- Ni₂CuZn (space group Cm): r²SCAN interband ε2 (3 eV) 11, interband ε2 (5 eV) 9.7
- Sr₂AgAu (space group P2₁/m): r²SCAN interband ε2 (0.5 eV) 22, interband ε2 (0.75 eV) 39, interband ε2 (1 eV) 27, interband ε2 (1.25 eV) 16, interband ε2 (1.5 eV) 12, interband ε2 (2 eV) 9.5
- Sr₂HfRuO₆ (space group Fm3̄m): r²SCAN interband ε2 (3 eV) 1.3, interband ε2 (5 eV) 0.67
- ScBi (space group P63/mmc): r2SCAN+rVV10 interband ε2 (0.5 eV) 13, interband ε2 (0.75 eV) 15, interband ε2 (1 eV) 14, interband ε2 (1.25 eV) 15, interband ε2 (1.5 eV) 15, interband ε2 (2 eV) 16
- Pd₅TlP (space group P4/mmm): r²SCAN interband ε2 (3 eV) 10, interband ε2 (5 eV) 5.8
- Sc₃Mg₂Cu₂ (space group Cmmm): r²SCAN interband ε2 (3 eV) 7.4, interband ε2 (5 eV) 8.0
- MgPd₅ (space group Cmmm): r²SCAN interband ε2 (0.5 eV) 92, interband ε2 (0.75 eV) 56, interband ε2 (1 eV) 50, interband ε2 (1.25 eV) 35, interband ε2 (1.5 eV) 27, interband ε2 (2 eV) 17
- RhBiP (space group P2₁/c): r²SCAN interband ε2 (0.5 eV) 23, interband ε2 (0.75 eV) 20, interband ε2 (1 eV) 20, interband ε2 (1.25 eV) 23, interband ε2 (1.5 eV) 23, interband ε2 (2 eV) 23
- Mg2Ag7ZnSb2 (space group Cmmm): r²SCAN interband ε2 (3 eV) 13, interband ε2 (5 eV) 4.7
- La₂Ru₃ (space group Cmce): r²SCAN interband ε2 (0.5 eV) 84, interband ε2 (0.75 eV) 49, interband ε2 (1 eV) 40, interband ε2 (1.25 eV) 36, interband ε2 (1.5 eV) 32, interband ε2 (2 eV) 28
- Cu₅Zn₃ (space group Cmmm): r²SCAN interband ε2 (0.5 eV) 21, interband ε2 (0.75 eV) 6.4, interband ε2 (1 eV) 3.3, interband ε2 (1.25 eV) 2.0, interband ε2 (1.5 eV) 1.4, interband ε2 (2 eV) 1.2
- LaCuAlSi₂ (space group I4̄m2): r²SCAN interband ε2 (3 eV) 16, interband ε2 (5 eV) 9.1
- orthorhombic manganese phosphide: r²SCAN interband ε2 (0.5 eV) 47, interband ε2 (0.75 eV) 34, interband ε2 (1 eV) 29, interband ε2 (1.25 eV) 25, interband ε2 (1.5 eV) 21, interband ε2 (2 eV) 20
- Sr₂Zn₄In₃Sn (space group P4̄m2): r²SCAN interband ε2 (0.5 eV) 51, interband ε2 (0.75 eV) 31, interband ε2 (1 eV) 17, interband ε2 (1.25 eV) 14, interband ε2 (1.5 eV) 21, interband ε2 (2 eV) 20
- SrLaCuSi₃ (space group Fmmm): r²SCAN interband ε2 (3 eV) 14, interband ε2 (5 eV) 8.5
- YPt3Al2 (space group P63/mmc): r²SCAN interband ε2 (0.5 eV) 38, interband ε2 (0.75 eV) 46, interband ε2 (1 eV) 43, interband ε2 (1.25 eV) 22, interband ε2 (1.5 eV) 16, interband ε2 (2 eV) 10
- RhPd₂Be₃ (space group P4/mmm): r²SCAN interband ε2 (3 eV) 12, interband ε2 (5 eV) 6.0
- Cu₄AuGe (space group Imma): r²SCAN interband ε2 (3 eV) 9.4, interband ε2 (5 eV) 6.4
- Co2WGa (space group P4/mmm): r²SCAN interband ε2 (0.5 eV) 34, interband ε2 (0.75 eV) 33, interband ε2 (1 eV) 43, interband ε2 (1.25 eV) 34, interband ε2 (1.5 eV) 27, interband ε2 (2 eV) 20
- BiSb₂Te₄ (space group R3̄m): r2SCAN+rVV10 interband ε2 (0.5 eV) 79, interband ε2 (0.75 eV) 24, interband ε2 (1 eV) 13, interband ε2 (1.25 eV) 35, interband ε2 (1.5 eV) 63, interband ε2 (2 eV) 40
- C15b LaMgNi₄: r²SCAN interband ε2 (0.5 eV) 61, interband ε2 (0.75 eV) 59, interband ε2 (1 eV) 52, interband ε2 (1.25 eV) 30, interband ε2 (1.5 eV) 28, interband ε2 (2 eV) 18
- ordered HgSe₀.₅S₀.₅ (space group I4̄2d): r2SCAN+rVV10 interband ε2 (0.5 eV) 4.5, interband ε2 (0.75 eV) 4.1, interband ε2 (1 eV) 3.9, interband ε2 (1.25 eV) 3.8, interband ε2 (1.5 eV) 3.9, interband ε2 (2 eV) 4.6
- AgMnSeF₂ (space group P4/mmm): r²SCAN interband ε2 (0.5 eV) 5.6, interband ε2 (0.75 eV) 4.3, interband ε2 (1 eV) 3.0, interband ε2 (1.25 eV) 1.3, interband ε2 (1.5 eV) 0.63, interband ε2 (2 eV) 0.15
- Li₂Ni₁₂P₇ (space group P6̄): r²SCAN interband ε2 (3 eV) 9.6, interband ε2 (5 eV) 7.0